Computed values

Task: estimate the r2SCAN+rVV10 result for tetragonal MgZr3Bi2 [P-4m2, No. 115].
Answer: conventional cell volume 140.7 Å³ and number of atoms in the cell 6

Q: What does PBEsol give for Sc2VAsO8 [I-4]?
A: The conventional cell volume is 247.1 Å³, the number of formula units Z is 2 and the volume per atom is 10.29 Å³.

Q: What does r2SCAN give for rhombohedral MgCdZn3S5 [R3m, No. 160]?
A: The conventional cell volume (hexagonal axes) is 638.0 Å³ and the number of formula units Z is 3.

Q: What does PBEsol give for orthorhombic FeNi7B4 [Cmm2, No. 35]?
A: The conventional cell volume (Z = 2) is 204.3 Å³.

Q: What does PBEsol give for AlB2-type ZrB2 [P6/mmm, No. 191]?
A: The conventional cell volume (Z = 1) is 30.27 Å³.

Q: What does r2SCAN give for triclinic MgAl2Si10O24 [P1, No. 1]?
A: The conventional cell volume (Z = 1) is 680.4 Å³ and the volume per atom is 18.39 Å³.

Task: estimate the PBEsol result for ZrVRu2 [P4/mmm].
Answer: conventional cell volume (4 atoms) 60.07 Å³

Q: What does PET-OMat-S (machine-learned potential) give for monoclinic La2Fe2Al2C [C2/m, No. 12]?
A: The conventional cell volume is 267.6 Å³ and the number of atoms in the cell is 14.

Task: estimate the PBEsol result for rhombohedral K3AuC4N4 [R3c, No. 161].
Answer: conventional cell volume (hexagonal axes) 1440 Å³, number of formula units Z 6 and volume per atom 20.00 Å³

Task: estimate the PW91 result for trigonal NiCuAl [P3m1, No. 156].
Answer: conventional cell volume (3 atoms) 37.54 Å³

Q: What does r2SCAN give for orthorhombic YPdGa [Pnma, No. 62]?
A: The conventional cell volume is 235.2 Å³ and the number of atoms in the cell is 12.

Q: What does r2SCAN give for Ca2Ni2Cu [Immm]?
A: The conventional cell volume is 182.2 Å³ and the number of atoms in the cell is 10.

Q: What does r2SCAN give for hexagonal Sc3Pt3AlSi2 [P-62m, No. 189]?
A: The conventional cell volume is 148.2 Å³ and the number of formula units Z is 1.

Q: What does r2SCAN+rVV10 give for cubic Ca2Sn?
A: The conventional cell volume (12 atoms) is 424.2 Å³ and the volume per atom is 35.35 Å³.

Task: estimate the r2SCAN result for In2AlPSb2 [Pm].
Answer: conventional cell volume (12 atoms) 357.1 Å³

Q: What does PET-MAD-S 1.6+D3(BJ) (machine-learned potential) give for stannite-type Cu2HgSnSe4?
A: The conventional cell volume is 388.9 Å³, the number of atoms in the cell is 16 and the volume per atom is 24.30 Å³.